DFT results

Crystal, Space group, Method, Result
Cu2Ge2Te3, "R-3m, rhombohedral", r2SCAN+rVV10, conventional cell volume (hexagonal axes) 482.4 Å³; number of atoms in the cell 21
vacancy-ordered double perovskite Br6Rb2Sn, "Fm-3m, cubic", r2SCAN+rVV10, conventional cell volume (Z = 4) 1187 Å³
Cu2HgIr, "P4/mmm, tetragonal", PET-OMAD-S (machine-learned potential), conventional cell volume (Z = 1) 56.13 Å³
GeSiZr, "F222, orthorhombic", DFT-PBEsol, conventional cell volume (24 atoms) 405.0 Å³
Li2PbF6, P-31m, DFT-r2SCAN, conventional cell volume (9 atoms) 101.1 Å³
GaSiV4, "P4/mmm, tetragonal", DFT-r2SCAN, conventional cell volume 79.75 Å³; number of atoms in the cell 6
Tl3CrO4, Imm2, r2SCAN+U, conventional cell volume 308.8 Å³; number of formula units Z 2
InLaS2, "R3m, rhombohedral", SCAN0, conventional cell volume (hexagonal axes) 355.3 Å³; number of atoms in the cell 12
CuAu-I Ga0.5Al0.5As, -, PET-MAD-S 1.6 (machine-learned potential), conventional cell volume 91.53 Å³; number of atoms in the cell 4
MgNi5, Cmmm, DFT-PBEsol, conventional cell volume (12 atoms) 134.2 Å³
Zn2SeTe, P-4m2, DFT-PBE, conventional cell volume (4 atoms) 107.1 Å³
rock-salt YN, Fm-3m, DFT-HSE06, conventional cell volume (8 atoms) 116.3 Å³; volume per atom 14.54 Å³